Calculated properties

Pd2In3 (space group P-3m1); r2SCAN; middle principal plasma frequency normalised by the highest 1; flat-surface solar absorptance 39 %; visible light transmittance of a film 10 nm thick 23 %; localised surface plasmon Q factor (−ε_1/ε_2) for 633 nm light 0.16; R at 633 nm 59 %; 633 nm reflectivity contrast between light polarizations 4 points
Ta8CN7 (space group Fm-3m); r2SCAN; middle principal plasma frequency normalised by the highest 1; flat-surface solar absorptance 12 %; visible light transmittance of a film 10 nm thick 25 %; localised surface plasmon Q factor (−ε_1/ε_2) for 633 nm light 2.67; R at 633 nm 88 %; 633 nm reflectivity contrast between light polarizations 0 points